Ba2GePd4Sn3 (P-4m2)
functional: r2SCAN
magnitude of e²qQ/h at the Ge site: 43.0 MHz
highest NQR transition frequency for Ge: 7.16 MHz

amorphous HfAlZrTaOx (Hf:Al:Zr:Ta = 60:16:16:8)
functional: r2SCAN+rVV10
remark: a learned potential made the glass; this method failed its lab check; its conductivities tend to be low
Allen–Feldman thermal conductivity κ_AF at room temperature: 0.849 W/mK
300 K thermal diffusivity: 0.338 mm²/s

Ba16N19Nb5 (P-1)
functional: r2SCAN
C45: 5.4 GPa
C46: 4.6 GPa
C56: -1.4 GPa

Hg2O4Si (Fddd)
functional: HSE06
calculated bandgap energy: 2.99 eV

Ba6S5Te (C2/m)
functional: HSE06
calculated bandgap energy: 2.83 eV

K2SSb2Se3 (P1)
functional: r2SCAN+rVV10
heat of formation: -0.82 eV atom⁻¹

AuBr3I2Rb6 (C2/m)
functional: r2SCAN+rVV10
4p orbital population per Rb atom (occupied states): 6.0
DOS-weighted average of E − E_VBM over occupied Rb 4p states: -9.79 eV
5d orbital population per Au atom (occupied states): 10
DOS-weighted average of E − E_VBM over occupied Au 5d states: -0.93 eV
5p orbital population per I atom (occupied states): 5.7
DOS-weighted average of E − E_VBM over occupied I 5p states: -0.88 eV

fluorite-type scandium dihydride
functional: r2SCAN
interband ε_2 at 0.5 eV: 0.00
interband ε_2 at 0.75 eV: 0.00
interband ε_2 at 1 eV: 0.00
interband ε_2 at 1.25 eV: 0.11
interband ε_2 at 1.5 eV: 1.2
interband ε_2 at 2 eV: 8.6